Calculated properties

According to r2SCAN meta-GGA, intermetallic Rh5CuAl6 (space group #71) has an ε2 at 3 eV excluding the intraband (Drude) term of 7.7 and an ε2 at 5 eV excluding the intraband (Drude) term of 5.6. According to r2SCAN meta-GGA, the hafnium iridium silicide Hf3Ir2Si3 (space group #63) has an ε2 at 0.5 eV excluding the intraband (Drude) term of 40, an ε2 at 0.75 eV excluding the intraband (Drude) term of 25, an ε2 at 1 eV excluding the intraband (Drude) term of 16, an ε2 at 1.25 eV excluding the intraband (Drude) term of 18, an ε2 at 1.5 eV excluding the intraband (Drude) term of 16 and an ε2 at 2 eV excluding the intraband (Drude) term of 17. At the r2SCAN meta-GGA level, intermetallic Ti3ZnAl2 (space group #123) shows an ε2 at 3 eV excluding the intraband (Drude) term of 13 and an ε2 at 5 eV excluding the intraband (Drude) term of 8.4. According to r2SCAN meta-GGA, intermetallic NbCuZnGa (space group #47) has an ε2 at 0.5 eV excluding the intraband (Drude) term of 22, an ε2 at 0.75 eV excluding the intraband (Drude) term of 23, an ε2 at 1 eV excluding the intraband (Drude) term of 22, an ε2 at 1.25 eV excluding the intraband (Drude) term of 17, an ε2 at 1.5 eV excluding the intraband (Drude) term of 13 and an ε2 at 2 eV excluding the intraband (Drude) term of 12. According to r2SCAN meta-GGA, intermetallic Hf2Rh5Au (space group #55) has an ε2 at 0.5 eV excluding the intraband (Drude) term of 52, an ε2 at 0.75 eV excluding the intraband (Drude) term of 48, an ε2 at 1 eV excluding the intraband (Drude) term of 37, an ε2 at 1.25 eV excluding the intraband (Drude) term of 31, an ε2 at 1.5 eV excluding the intraband (Drude) term of 24 and an ε2 at 2 eV excluding the intraband (Drude) term of 15. According to r2SCAN meta-GGA, intermetallic ScIrZn (space group #189) has an ε2 at 3 eV excluding the intraband (Drude) term of 18 and an ε2 at 5 eV excluding the intraband (Drude) term of 12. At the r2SCAN meta-GGA level, intermetallic YCu9Sn2 (space group #127) shows an ε2 at 3 eV excluding the intraband (Drude) term of 12 and an ε2 at 5 eV excluding the intraband (Drude) term of 7.4. According to r2SCAN meta-GGA, intermetallic SrAu4GaAl8 (space group #99) has an ε2 at 3 eV excluding the intraband (Drude) term of 17 and an ε2 at 5 eV excluding the intraband (Drude) term of 5.9. According to r2SCAN meta-GGA, intermetallic Mg6Ag5 (space group #71) has an ε2 at 0.5 eV excluding the intraband (Drude) term of 135, an ε2 at 0.75 eV excluding the intraband (Drude) term of 48, an ε2 at 1 eV excluding the intraband (Drude) term of 23, an ε2 at 1.25 eV excluding the intraband (Drude) term of 13, an ε2 at 1.5 eV excluding the intraband (Drude) term of 9.8 and an ε2 at 2 eV excluding the intraband (Drude) term of 11. At the r2SCAN+rVV10 level, Pb2SbBr (space group #166) shows an ε2 at 3 eV excluding the intraband (Drude) term of 24 and an ε2 at 5 eV excluding the intraband (Drude) term of 3.8. According to r2SCAN meta-GGA, intermetallic CaZnGa (space group #62) has an ε2 at 0.5 eV excluding the intraband (Drude) term of 26, an ε2 at 0.75 eV excluding the intraband (Drude) term of 27, an ε2 at 1 eV excluding the intraband (Drude) term of 32, an ε2 at 1.25 eV excluding the intraband (Drude) term of 21, an ε2 at 1.5 eV excluding the intraband (Drude) term of 21 and an ε2 at 2 eV excluding the intraband (Drude) term of 26. At the r2SCAN meta-GGA level, the niobium ruthenium antimonide Nb5Ru6Sb (space group #71) shows an ε2 at 0.5 eV excluding the intraband (Drude) term of 46, an ε2 at 0.75 eV excluding the intraband (Drude) term of 38, an ε2 at 1 eV excluding the intraband (Drude) term of 37, an ε2 at 1.25 eV excluding the intraband (Drude) term of 36, an ε2 at 1.5 eV excluding the intraband (Drude) term of 37 and an ε2 at 2 eV excluding the intraband (Drude) term of 36. At the r2SCAN meta-GGA level, MgNiCuIn (space group F-43m) shows an ε2 at 3 eV excluding the intraband (Drude) term of 9.9 and an ε2 at 5 eV excluding the intraband (Drude) term of 7.5. At the r2SCAN meta-GGA level, intermetallic RuAl5 (space group #140) shows an ε2 at 3 eV excluding the intraband (Drude) term of 17 and an ε2 at 5 eV excluding the intraband (Drude) term of 11. According to r2SCAN meta-GGA, the niobium selenide NbSe4 (space group #124) has an ε2 at 3 eV excluding the intraband (Drude) term of 12 and an ε2 at 5 eV excluding the intraband (Drude) term of 11. At the r2SCAN meta-GGA level, HfPt2Au (space group Pmmn) shows an ε2 at 0.5 eV excluding the intraband (Drude) term of 17, an ε2 at 0.75 eV excluding the intraband (Drude) term of 21, an ε2 at 1 eV excluding the intraband (Drude) term of 20, an ε2 at 1.25 eV excluding the intraband (Drude) term of 20, an ε2 at 1.5 eV excluding the intraband (Drude) term of 21 and an ε2 at 2 eV excluding the intraband (Drude) term of 20. According to r2SCAN meta-GGA, the zirconium cobalt silicide Zr6CoSi2 (space group #189) has an ε2 at 0.5 eV excluding the intraband (Drude) term of 71, an ε2 at 0.75 eV excluding the intraband (Drude) term of 44, an ε2 at 1 eV excluding the intraband (Drude) term of 33, an ε2 at 1.25 eV excluding the intraband (Drude) term of 32, an ε2 at 1.5 eV excluding the intraband (Drude) term of 28 and an ε2 at 2 eV excluding the intraband (Drude) term of 18. At the r2SCAN meta-GGA level, intermetallic Ca2Ag2Sn (space group #127) shows an ε2 at 0.5 eV excluding the intraband (Drude) term of 53, an ε2 at 0.75 eV excluding the intraband (Drude) term of 61, an ε2 at 1 eV excluding the intraband (Drude) term of 31, an ε2 at 1.25 eV excluding the intraband (Drude) term of 16, an ε2 at 1.5 eV excluding the intraband (Drude) term of 18 and an ε2 at 2 eV excluding the intraband (Drude) term of 14. According to r2SCAN meta-GGA, the zirconium palladium antimonide Zr6PdSb2 (space group #189) has an ε2 at 0.5 eV excluding the intraband (Drude) term of 41, an ε2 at 0.75 eV excluding the intraband (Drude) term of 33, an ε2 at 1 eV excluding the intraband (Drude) term of 32, an ε2 at 1.25 eV excluding the intraband (Drude) term of 36, an ε2 at 1.5 eV excluding the intraband (Drude) term of 32 and an ε2 at 2 eV excluding the intraband (Drude) term of 21. According to r2SCAN meta-GGA, intermetallic Sr2MgPt3Zn4 (space group #115) has an ε2 at 3 eV excluding the intraband (Drude) term of 8.8 and an ε2 at 5 eV excluding the intraband (Drude) term of 3.7. According to r2SCAN meta-GGA, the zirconium ruthenium aluminum silicide Zr3RuAl3Si2 (space group #189) has an ε2 at 3 eV excluding the intraband (Drude) term of 21 and an ε2 at 5 eV excluding the intraband (Drude) term of 10. At the r2SCAN meta-GGA level, the yttrium palladium arsenide YPd5As2 (space group #71) shows an ε2 at 0.5 eV excluding the intraband (Drude) term of 75, an ε2 at 0.75 eV excluding the intraband (Drude) term of 43, an ε2 at 1 eV excluding the intraband (Drude) term of 31, an ε2 at 1.25 eV excluding the intraband (Drude) term of 27, an ε2 at 1.5 eV excluding the intraband (Drude) term of 21 and an ε2 at 2 eV excluding the intraband (Drude) term of 14. At the r2SCAN meta-GGA level, Zr4Rh2N (space group Fd-3m) shows an ε2 at 0.5 eV excluding the intraband (Drude) term of 62, an ε2 at 0.75 eV excluding the intraband (Drude) term of 59, an ε2 at 1 eV excluding the intraband (Drude) term of 45, an ε2 at 1.25 eV excluding the intraband (Drude) term of 27, an ε2 at 1.5 eV excluding the intraband (Drude) term of 22 and an ε2 at 2 eV excluding the intraband (Drude) term of 17. According to r2SCAN meta-GGA, intermetallic Pd5CuZn2 (space group #55) has an ε2 at 3 eV excluding the intraband (Drude) term of 11 and an ε2 at 5 eV excluding the intraband (Drude) term of 5.5.